Formula & Space group & Method & Result \\
\hline
TiFePt14 & P4/mmm & DFT (r2SCAN) & sizes of spin moments (with spin-orbit coupling, Fe) 3.54 μB; net spin moment (with spin-orbit coupling) 5.50 μB per formula unit \\
La3AmO7 & Cmcm & DFT (r2SCAN) & sizes of spin moments (with spin-orbit coupling, Am) 3.75 μB; net spin moment (with spin-orbit coupling) 3.85 μB per formula unit \\
La2NiPtO6 & P21/c & r²SCAN+U & sizes of spin moments (with spin-orbit coupling, Ni) 1.67 μB \\
double perovskite Ba$_{2}$O$_{6}$OsY & - & DFT (r2SCAN) & sizes of spin moments (with spin-orbit coupling, Os) 1.29 μB \\
monoclinic Br$_{2}$I$_{4}$LiU & C2/m, monoclinic & r²SCAN+rVV10 & sizes of spin moments (with spin-orbit coupling, U) 1.19 μB \\
rhombohedral CuNi$_{6}$Pt$_{12}$ & R$\bar{3}$, rhombohedral & DFT (r2SCAN) & sizes of spin moments (with spin-orbit coupling, Ni) 0.96 μB; sizes of spin moments (with spin-orbit coupling, Pt) 0.26 μB; net spin moment (with spin-orbit coupling) 8.39 μB per formula unit \\
monoclinic Rb$_{2}$KUSe$_{4}$ & P2/m & r²SCAN+rVV10 & sizes of spin moments (with spin-orbit coupling, U) 1.20 μB \\
orthorhombic Co$_{2}$Ir$_{3}$Rh$_{3}$ & Immm, orthorhombic & DFT (r2SCAN) & sizes of spin moments (with spin-orbit coupling, Co) 2.04 μB; net spin moment (with spin-orbit coupling) 4.78 μB per formula unit \\
tetragonal AuPd$_{6}$Pt & P4/mmm, tetragonal & DFT (r2SCAN) & sizes of spin moments (with spin-orbit coupling, Pd) 0.28 μB; sizes of spin moments (with spin-orbit coupling, Pt) 0.38 μB; net spin moment (with spin-orbit coupling) 2.02 μB per formula unit \\
monoclinic AmB$_{3}$Eu$_{4}$O$_{10}$ & Cm, monoclinic & DFT (r2SCAN) & sizes of spin moments (with spin-orbit coupling, Eu) 6.57 μB; sizes of spin moments (with spin-orbit coupling, Am) 5.63 μB; net spin moment (with spin-orbit coupling) 33.75 μB per formula unit \\
Mn3Bi2Se2 & C2/m & DFT (r2SCAN) & sizes of spin moments (with spin-orbit coupling, Mn) 3.83 μB; sizes of spin moments (with spin-orbit coupling, Bi) 0.23 μB; net spin moment (with spin-orbit coupling) 11.26 μB per formula unit \\
tetragonal CsCmS$_{4}$ & P4/nbm, tetragonal & r²SCAN+rVV10 & sizes of spin moments (with spin-orbit coupling, Cm) 6.56 μB \\
tetragonal CoPtSc$_{2}$ & P4/mmm, tetragonal & DFT (r2SCAN) & sizes of spin moments (with spin-orbit coupling, Sc) 0.18 μB; sizes of spin moments (with spin-orbit coupling, Co) 1.41 μB; net spin moment (with spin-orbit coupling) 0.64 μB per formula unit \\
monoclinic AcIrK$_{2}$O$_{6}$ & C2/m, monoclinic & DFT (r2SCAN) & sizes of spin moments (with spin-orbit coupling, Ir) 0.64 μB \\
orthorhombic Ag$_{2}$BiF$_{6}$ & Pmn2$_{1}$, orthorhombic & DFT (r2SCAN) & sizes of spin moments (with spin-orbit coupling, Ag) 0.32 μB \\
tetragonal FeHgNpO$_{6}$ & P4$_{2}$nm, tetragonal & r²SCAN+U & sizes of spin moments (with spin-orbit coupling, Fe) 3.92 μB \\
monoclinic K$_{3}$PaS$_{6}$Sc$_{2}$ & C2/m, monoclinic & DFT (r2SCAN) & sizes of spin moments (with spin-orbit coupling, Sc) 0.17 μB; sizes of spin moments (with spin-orbit coupling, Pa) 0.90 μB \\
orthorhombic B$_{4}$CrTa & Immm, orthorhombic & DFT (r2SCAN) & sizes of spin moments (with spin-orbit coupling, Cr) 2.41 μB \\
cubic CoFeInTa & F$\bar{4}$3m, cubic & DFT (r2SCAN) & sizes of spin moments (with spin-orbit coupling, Fe) 1.93 μB; sizes of spin moments (with spin-orbit coupling, Co) 1.44 μB \\
cubic NpS$_{2}$ & Fm$\bar{3}$m, cubic & DFT (r2SCAN) & sizes of spin moments (with spin-orbit coupling, Np) 2.81 μB; net spin moment (with spin-orbit coupling) 2.87 μB per formula unit \\
monoclinic Cl$_{6}$MnTe & C2/m, monoclinic & r²SCAN+U+rVV10 & sizes of spin moments (with spin-orbit coupling, Mn) 4.50 μB \\
triclinic Fr$_{8}$CmO$_{6}$ & P$\bar{1}$, triclinic & r²SCAN+rVV10 & sizes of spin moments (with spin-orbit coupling, Cm) 5.36 μB; net spin moment (with spin-orbit coupling) 5.83 μB per formula unit \\
tetragonal Pt$_{14}$TaV & P4/mmm, tetragonal & DFT (r2SCAN) & sizes of spin moments (with spin-orbit coupling, V) 1.40 μB \\
monoclinic La$_{2}$O$_{6}$PuRb$_{3}$ & C2/m, monoclinic & r²SCAN+U & sizes of spin moments (with spin-orbit coupling, Pu) 4.26 μB \\
monoclinic NaO$_{6}$PuSr$_{2}$ & P2$_{1}$/c, monoclinic & r²SCAN+U & sizes of spin moments (with spin-orbit coupling, Pu) 1.13 μB; net spin moment (with spin-orbit coupling) 0.97 μB per formula unit \\
Cs2HgF6 & P63mc & DFT (r2SCAN) & sizes of spin moments (with spin-orbit coupling, Hg) 0.57 μB; sizes of spin moments (with spin-orbit coupling, F) 0.23 μB \\
RbGdTe4 & P4/nbm & r²SCAN+rVV10 & sizes of spin moments (with spin-orbit coupling, Gd) 7.04 μB \\
rhombohedral Mn$_{2}$NiO$_{6}$Tl$_{2}$ & R$\bar{3}$, rhombohedral & r²SCAN+U+rVV10 & sizes of spin moments (with spin-orbit coupling, Ni) 1.62 μB; sizes of spin moments (with spin-orbit coupling, Mn) 2.67 μB; net spin moment (with spin-orbit coupling) 4.00 μB per formula unit \\
SrMg8Ir4 & I4/mmm & DFT (r2SCAN) & sizes of spin moments (with spin-orbit coupling, Ir) 0.10 μB \\
orthorhombic Mn$_{5}$Pd$_{4}$Pt & Pmmm, orthorhombic & DFT (r2SCAN) & sizes of spin moments (with spin-orbit coupling, Mn) 4.10 μB \\
tetragonal Ga$_{2}$IrLi$_{2}$RhTi$_{2}$ & P$\bar{4}$m2, tetragonal & DFT (r2SCAN) & sizes of spin moments (with spin-orbit coupling, Ti) 0.45 μB; net spin moment (with spin-orbit coupling) 1.48 μB per formula unit \\
CuAmCl6 & C2/m & r²SCAN+rVV10 & sizes of spin moments (with spin-orbit coupling, Cu) 0.61 μB; sizes of spin moments (with spin-orbit coupling, Am) 4.94 μB; net spin moment (with spin-orbit coupling) 3.85 μB per formula unit \\